DFT results

| Compound | Space group | Method | Remark | Result |
|---|---|---|---|---|
| TaV2MoO6 | R3 | DFT-PBEsol | doubtful | unit-cell volume (hexagonal axes) 311.2 Å³; number of formula units Z 3; volume per atom 10.37 Å³ |
| TiO2 | P21/c | r2SCAN+rVV10 | - | volume of the conventional unit cell 579.6 Å³; number of atoms in the cell 24 |
| HfPd4Zn3 | Pmma | DFT-r2SCAN | - | cell volume V 239.7 Å³; number of formula units Z 2; volume per atom 14.98 Å³ |
| W6C5 | P6_3/mcm | DFT-r2SCAN | - | conventional cell volume 483.6 Å³; number of atoms in the cell 44 |
| W5Mo3 | P4/mmm | PET-OMat-S (machine-learned potential) | - | unit cell volume 128.2 Å³; number of formula units Z 1; volume per atom 16.03 Å³ |
| MoSiC2 | R3m | DFT-r2SCAN | - | volume of the unit cell (hexagonal axes, 12 atoms) 139.4 Å³; volume per atom 11.62 Å³ |
| Ca3Zn3BiP2H3 | R3 | PET-OMat-S (machine-learned potential) | - | unit cell volume (hexagonal axes, 36 atoms) 645.2 Å³; volume per atom 17.92 Å³ |
| C14H14ClN3O | P-1 | r2SCAN+rVV10 | - | unit cell volume (66 atoms) 658.7 Å³ |
| cubic perovskite BaMoO3 | - | OFR2 | - | volume of the unit cell (Z = 1) 65.01 Å³ |
| Rb2LiSi4As5Te2 | Cmc2_1 | DFT (LDA) | - | unit-cell volume (56 atoms) 1474 Å³ |
| Ga2Al4As2PSb3 | Pm | PET-OMat-S (machine-learned potential) | - | conventional cell volume (Z = 1) 315.3 Å³ |
| In2B | C2 | DFT-r2SCAN | - | volume of the conventional unit cell (144 atoms) 3120 Å³ |
| Bi2Ti2Po2S3 | P-6m2 | rev-vdW-DF2 | - | unit cell volume 222.1 Å³; number of formula units Z 1 |
| Cd2Hg6S5Te3 | P3m1 | DFT-PBEsol | - | volume of the unit cell 457.2 Å³; number of formula units Z 1 |
| CaRhPtSi2 | I-4m2 | DFT-r2SCAN | - | cell volume V 168.3 Å³; number of atoms in the cell 10 |
| Zr8LiPdAg2 | I4/mmm | DFT-r2SCAN | - | unit cell volume 499.3 Å³; number of formula units Z 2 |
| Y2Zr2Se3S3 | Pm | DFT-HSE06 | - | unit-cell volume 255.8 Å³; number of atoms in the cell 10 |
| TiFe2Si | Fm-3m | DFT-PBEsol | - | unit cell volume (Z = 4) 179.9 Å³ |
| NbAgCo4 | F-43m | DFT (LDA) | - | volume of the conventional unit cell (24 atoms) 283.9 Å³; volume per atom 11.83 Å³ |
| CaMg5La4 | P4/mmm | r2SCAN+D3(BJ) | - | unit cell volume 307.9 Å³; number of formula units Z 1; volume per atom 30.79 Å³ |
| WMoCrC3 | P-6 | vdW-DF3-opt2 | - | unit cell volume 58.20 Å³; number of formula units Z 1 |
| BaSr4N2S2 | C2/m | DFT-r2SCAN | - | unit cell volume 470.6 Å³; number of atoms in the cell 18; volume per atom 26.14 Å³ |
| Tl2TeBr6 | P4/mnc | OFR2 | - | unit-cell volume 578.0 Å³; number of formula units Z 2; volume per atom 32.11 Å³ |
| HgIn2S4 | Fd-3m | MS2 | - | cell volume V (Z = 8) 1305 Å³ |